DFT results

crystal & space group & method & result \\
\hline
Li3Cr2VO6 & C2/m, #12 & r²SCAN+U & free path beyond which half of the heat is carried at 300 K by the Boltzmann equation in r2SCAN+U 19.8 nm; share of the heat-carrying phonons' scattering that is by four-phonon collisions at 300 K by the Boltzmann equation in r2SCAN+U 11.3 % \\
Li4V3OF11 & P1, #1 & r²SCAN+U & free path beyond which half of the heat is carried at 300 K by the Boltzmann equation in r2SCAN+U 13.7 nm; share of the heat-carrying phonons' scattering that is by four-phonon collisions at 300 K by the Boltzmann equation in r2SCAN+U 16.0 %; share of the lattice thermal conductivity in r2SCAN+U at 300 K that is left in grains of 50 nm 83.1 % \\